Simulation summary

Zr₃NiRh₂Ga₃ [P6̄2m] / r2SCAN / unscreened plasma energy of free electrons: 3.31 eV / least unscreened plasma energy over polarisations: 1.73 eV / lowest plasmon: 16.29 eV / sunlight absorbed by an opaque piece: 44 % / daylight through a 10 nm film: 17 % / width of hyperbolic range: 0.05 eV
LaPtAl [Pnma] / r2SCAN / unscreened plasma energy of free electrons: 2.62 eV / least unscreened plasma energy over polarisations: 2.10 eV / lowest plasmon: 13.43 eV / plasmonic quality −ε1/ε2 at 633 nm: 0.05 / sunlight absorbed by an opaque piece: 42 % / daylight through a 10 nm film: 28 %
Ca₄IrPd [C2/c] / r2SCAN / unscreened plasma energy of free electrons: 2.73 eV / least unscreened plasma energy over polarisations: 2.18 eV / lowest plasmon: 8.96 eV / plasmonic quality −ε1/ε2 at 633 nm: 0.28 / sunlight absorbed by an opaque piece: 44 % / daylight through a 10 nm film: 41 %
ScWB₃ [Cmcm] / r2SCAN / unscreened plasma energy of free electrons: 3.53 eV / least unscreened plasma energy over polarisations: 3.02 eV / lowest plasmon: 22.88 eV / sunlight absorbed by an opaque piece: 45 % / daylight through a 10 nm film: 21 % / width of hyperbolic range: 0.00 eV
La₂BiTe [R3̄m] / r2SCAN+rVV10 / unscreened plasma energy of free electrons: 3.77 eV / least unscreened plasma energy over polarisations: 3.68 eV / lowest plasmon: 1.16 eV / width of clear window above plasmon: 0.19 eV / sunlight absorbed by an opaque piece: 62 % / daylight through a 10 nm film: 48 %
Ta3Te4Se2 [C2/m] / r2SCAN+rVV10 / unscreened plasma energy of free electrons: 2.28 eV / least unscreened plasma energy over polarisations: 1.19 eV / lowest plasmon: 20.09 eV / sunlight absorbed by an opaque piece: 56 % / daylight through a 10 nm film: 39 % / width of hyperbolic range: 0.26 eV
RhIr₅B₄ [C2/m] / r2SCAN / unscreened plasma energy of free electrons: 6.29 eV / least unscreened plasma energy over polarisations: 5.44 eV / plasmonic quality −ε1/ε2 at 633 nm: 0.10 / sunlight absorbed by an opaque piece: 36 % / daylight through a 10 nm film: 29 % / width of hyperbolic range: 0.00 eV
Pd₅PbSb [P4/mmm] / r2SCAN / unscreened plasma energy of free electrons: 4.26 eV / least unscreened plasma energy over polarisations: 4.07 eV / plasmonic quality −ε1/ε2 at 633 nm: 0.55 / sunlight absorbed by an opaque piece: 37 % / daylight through a 10 nm film: 25 % / width of hyperbolic range: 0.00 eV
Y5Zn4Al [P4/mmm] / r2SCAN / unscreened plasma energy of free electrons: 3.62 eV / least unscreened plasma energy over polarisations: 3.09 eV / lowest plasmon: 12.86 eV / sunlight absorbed by an opaque piece: 47 % / daylight through a 10 nm film: 24 % / width of hyperbolic range: 0.00 eV
AuZnGa2 [P21/m] / r2SCAN / unscreened plasma energy of free electrons: 6.25 eV / least unscreened plasma energy over polarisations: 5.71 eV / lowest plasmon: 13.89 eV / plasmonic quality −ε1/ε2 at 633 nm: 0.33 / sunlight absorbed by an opaque piece: 28 % / daylight through a 10 nm film: 10 %
PdAl2 [Pnma] / r2SCAN / unscreened plasma energy of free electrons: 4.04 eV / least unscreened plasma energy over polarisations: 3.77 eV / lowest plasmon: 17.58 eV / sunlight absorbed by an opaque piece: 41 % / daylight through a 10 nm film: 16 % / width of hyperbolic range: 0.00 eV
Sc₅Ni₂Si [I4/mcm] / r2SCAN / unscreened plasma energy of free electrons: 2.17 eV / least unscreened plasma energy over polarisations: 1.99 eV / lowest plasmon: 13.80 eV / plasmonic quality −ε1/ε2 at 633 nm: 0.19 / sunlight absorbed by an opaque piece: 43 % / daylight through a 10 nm film: 30 %